Calculated properties

[r²SCAN] orthorhombic Lu₃TaO₇ (lutetium tantalum oxide) (space group C222₁): n_a = 2.082, refractive index for light polarized along the b axis = 2.090, n (E ∥ c) = 2.037